Calculated properties

| crystal | space group | functional | ΔEf [eV/atom] |
|---|---|---|---|
| ZrPt2Si2 | I4/mmm | r²SCAN | -0.88 |
| SbAs3Te6 | P2_1/m | PET-MAD-S 1.6 (machine-learned potential) | -0.02 |